Simulation summary

compound	symmetry	case	theory	remark	ω_max(Γ) [1/cm]
In4P3As	P3m1	+0.8% uniaxial strain along [0001]	GFN1-xTB (tight binding)	without LO-TO splitting	343
La3AgSiSe7	P63	-	r2SCAN	without LO-TO splitting	441
Ba2CuS3	Immm	-	HSE06	without LO-TO splitting	294
Sc2VO4(AsO4)	I-4m2	-	r2SCAN	without LO-TO splitting	937
rhombohedral SrCaNCl	R3m, rhombohedral	-	PBEsol	without LO-TO splitting	411
Ga3AlP2As2	R3m	+3% biaxial strain in the (11-20) plane	PBEsol	without LO-TO splitting	402
monoclinic Cu2B2SeS3	C2, monoclinic	-	r2SCAN	without LO-TO splitting	643
tetragonal HfZrAg	P4/mmm, tetragonal	-	PBEsol	without LO-TO splitting	189
SrAcAl3O7	Cmm2	-	r2SCAN	without LO-TO splitting	923
tetragonal Cs2GeCl2Br2	I4/mmm, tetragonal	-	LDA	without LO-TO splitting	144
monoclinic Ca4LaB3O10	Cm, monoclinic	at p = 5 GPa	PBEsol	without LO-TO splitting	1350
hexagonal Ta5Zn	P-62m, hexagonal	-	HSE06	without LO-TO splitting	186
triclinic BaAu2SnSeS3	P1, triclinic	-	r2SCAN+rVV10	without LO-TO splitting	337
tetragonal HfTiNbAu	P4mm, tetragonal	-	r2SCAN	without LO-TO splitting	241
triclinic Li2Mg2Si4O11	P-1, triclinic	-	r2SCAN	without LO-TO splitting	1148
triclinic K2U3O8(TeO3)2	P-1, triclinic	-	r2SCAN	without LO-TO splitting	833
cubic PuSn	Fm-3m, cubic	-	r2SCAN	not the ground state; doubtful; without LO-TO splitting	125
orthorhombic AtCl3	Cmc2_1, orthorhombic	shear strain of +1.8% between the [100] and [001] directions	r2SCAN+D3(BJ)	without LO-TO splitting	320
RbTiPO5	Pna21	at 2.5 GPa	r2SCAN	without LO-TO splitting	1131
tetragonal Ti2Pt2Ni2InAl	P-4m2, tetragonal	ε_[001] = -1%, uniaxial	r2SCAN	without LO-TO splitting	323
LiC2HO2	P-1	-	PBEsol	without LO-TO splitting	3086
CsIBr6	R-3m	-	LDA	without LO-TO splitting	186
tetragonal KBiTi2O6	P4mm, tetragonal	-	HSE06	doubtful: it relaxed to a cell whose proportions differ from the given one's by over 8%; without LO-TO splitting	837
trigonal SrGaP	P3m1, trigonal	-	PBEsol	without LO-TO splitting	259